## Sc6NiZn5 [Immm]
r²SCAN results
cell volume (24 atoms): 432.0 Å³

## Y2CuGa [Fm-3m]
PBEsol results
cell volume (Z = 4): 340.1 Å³